crystal  space group  system  theory  result
(11-20) In4P3As surface  P3m1  4.2 Å thick film  r2SCAN meta-GGA  surface ionization potential (IP) 5.7 eV
Gd5Sb3  P63/mcm  -  r²SCAN+rVV10  logarithmic volume derivative of the magnetic moment 0.10; bulk modulus 66.8 GPa